Computed values

YCo3Ni2 in P6/mmm
functional: DFT-r2SCAN
total spin moment: 5.78 μB/formula unit

Ba2CdO2S in P63mc
functional: DFT-r2SCAN
total spin moment: 0.00 μB/formula unit

V11Ga5 in I422
functional: DFT-PBE
total spin moment: 0.00 μB/formula unit

Sr14Ni7O27 in P3
functional: DFT-r2SCAN
remark: the magnetic order is undecided
total spin moment: 2.00 μB/formula unit

CoRu2P2O10 in P21/c
functional: PBE+U
total spin moment: 0.00 μB/formula unit

CaPtRhO6 in P-31c
functional: DFT-r2SCAN
total spin moment: 3.00 μB/formula unit

Hf3ZrO in C2/m
functional: DFT-r2SCAN
total spin moment: 0.00 μB/formula unit

MnO2 in Pnnm
functional: r2SCAN+U
total spin moment: 0.00 μB/formula unit

MnSn2O2Cl2 in C2/m
functional: r2SCAN+rVV10
remark: not the ground state
total spin moment: 5.00 μB/formula unit

W2Ti3C5 in P-6m2
functional: WC
total spin moment: 0.40 μB/formula unit

FeAu4Cu3 in Pmmm
functional: DFT-PBEsol
remark: another spin order may be lower
total spin moment: 2.98 μB/formula unit

LaGaSe2 in R-3m
functional: r2SCAN+rVV10
total spin moment: 0.00 μB/formula unit